Simulation summary

* Pd8NiSr3 (P-6m2, hexagonal): PBEsol rigidity modulus 42 GPa, Young's modulus E 112 GPa
* Ga4Rh2Co (R-3m, rhombohedral): r²SCAN rigidity modulus 52.0 GPa, Young's modulus E 140 GPa, transverse contraction ratio 0.35, crystal density 8.96 g/cm3, bulk modulus of elasticity 157 GPa, universal anisotropy index A^U 0.41
* Ti3GeSi2 (Cmcm, orthorhombic): r²SCAN rigidity modulus 91 GPa, Young's modulus E 226 GPa
* Hg2Zn2Te3S (C2): r²SCAN+rVV10 rigidity modulus 19 GPa, Young's modulus E 52 GPa
* TiZrHf (P63/mmc, hexagonal): r²SCAN rigidity modulus 60.1 GPa, Young's modulus E 149 GPa, transverse contraction ratio 0.24, crystal density 8.43 g/cm3, bulk modulus of elasticity 94.1 GPa, universal anisotropy index A^U 0.15
* IrRhZr2 (Cmcm, orthorhombic): r²SCAN rigidity modulus 62.9 GPa, Young's modulus E 169 GPa, transverse contraction ratio 0.35, crystal density 10.9 g/cm3, bulk modulus of elasticity 185 GPa, universal anisotropy index A^U 0.48
* AgNi2Si4 (R-3m, rhombohedral): r²SCAN rigidity modulus 59.5 GPa, Young's modulus E 156 GPa, transverse contraction ratio 0.31, crystal density 5.64 g/cm3, bulk modulus of elasticity 138 GPa, universal anisotropy index A^U 0.83
* Ga3RhLa (I4mm, tetragonal): r²SCAN rigidity modulus 33 GPa, Young's modulus E 88 GPa
* FeCrV2 (Fm-3m, cubic): r²SCAN rigidity modulus 96 GPa, Young's modulus E 224 GPa
* RuNb4Ta4 (I4/mmm, tetragonal): r²SCAN rigidity modulus 51.8 GPa, Young's modulus E 143 GPa, transverse contraction ratio 0.38, crystal density 12.7 g/cm3, bulk modulus of elasticity 204 GPa, universal anisotropy index A^U 0.44
* Ni8Au (I4/mmm): r²SCAN rigidity modulus 88.5 GPa, Young's modulus E 232 GPa, transverse contraction ratio 0.31, crystal density 10.9 g/cm3, bulk modulus of elasticity 206 GPa, universal anisotropy index A^U 0.53
* Sc2Co21B6 (Fm-3m): r²SCAN rigidity modulus 84 GPa, Young's modulus E 221 GPa